Calculated properties

GdOCl in P4/nmm / DFT (r2SCAN) / total spin moment: 0.00 μB/formula unit
Co<sub>2</sub>Y<sub>2</sub>LaB<sub>2</sub>C<sub>3</sub> in I4/mmm / OFR2 (remark: another spin order may be lower) / total spin moment: 1.00 μB/formula unit
SrLi<sub>2</sub>GeO<sub>4</sub> in I-42m / DFT (PBE) / total spin moment: 0.00 μB/formula unit
ZnNi<sub>7</sub>Ca<sub>2</sub>P<sub>3</sub> in I-4m2 / DFT (r2SCAN) (remark: the magnetic order is undecided) / total spin moment: 0.00 μB/formula unit
RuKN in P4/nmm / r²SCAN+rVV10 / total spin moment: 0.00 μB/formula unit
Li<sub>13</sub>N<sub>3</sub>S<sub>2</sub> in Amm2 / r²SCAN+rVV10 / total spin moment: 0.00 μB/formula unit
Y<sub>15</sub>SmO<sub>24</sub> in C2 / DFT (r2SCAN) (remark: 4f moments left out) / total spin moment: 0.00 μB/formula unit
TlSrMnI5 in C2/c / r²SCAN+U+rVV10 / total spin moment: 0.00 μB/formula unit
NbCoPb<sub>2</sub>O<sub>6</sub> in I4mm / r²SCAN+U / total spin moment: 0.00 μB/formula unit
Mn<sub>2</sub>MgO<sub>3</sub> in Immm / DFT (PBEsol) (remark: not the ground state) / total spin moment: 9.35 μB/formula unit
LuCuS2 in P2/m / DFT (r2SCAN) / total spin moment: 0.00 μB/formula unit
La36W5O66(SO6) in P-1 / DFT (r2SCAN) / total spin moment: 0.00 μB/formula unit